First-principles data

Compound & Space group & Theory & Result \\
\hline
Ta2V4CN2 & C2 & r2SCAN+SOC & conventional cell volume 207.3 Å³; number of atoms in the cell 18 \\
PbSi2Ge3 & I-4m2 & DFT-PBE & volume of the conventional unit cell (12 atoms) 303.5 Å³ \\
LaZnN & P42/mmc & DFT-PBEsol & unit cell volume 106.0 Å³; number of atoms in the cell 6; volume per atom 17.67 Å³ \\
B20 PtAl & - & HSEsol & volume of the conventional unit cell 113.6 Å³; number of atoms in the cell 8 \\
MgSe (magnesium selenide) & R3m & PET-MAD-S 1.6 (machine-learned potential) & volume of the conventional unit cell (hexagonal axes, Z = 9) 475.1 Å³; volume per atom 26.40 Å³ \\
HfTi₂Se₆ & C2/m & r2SCAN+D3(BJ) & conventional cell volume (Z = 2) 424.7 Å³; volume per atom 23.59 Å³ \\
Y2NiRhBi2 & P-4m2 & DFT-r2SCAN & unit-cell volume 140.6 Å³; number of formula units Z 1 \\
NaRbBi₂O₄ & C2 & DFT-PBEsol & conventional cell volume 314.4 Å³; number of formula units Z 2 \\